DFT results

BiSr2Ba2SbTe [P2_12_12_1], light: sun, lifetime: 1, gap: HSE06, bands: semilocal | AMSET (on r²SCAN's bands) | hole drift mobility in the PV cell: 40.3 cm²/Vs